Formula; Method; Remark; Dielectric constant κ (static)
glassy Ge₇Se₉₃; r²SCAN; a learned potential made the glass; 7.91
glassy 34.2Ta₂O₅–65.8TeO₂ (mol%); r²SCAN; a learned potential made the glass; 21.480
glassy 47GeO₂-53TeO₂ (mol%); r²SCAN; a learned potential made the glass; 13.609
amorphous La54Ti46 oxide; r²SCAN; a learned potential made the glass; 24.000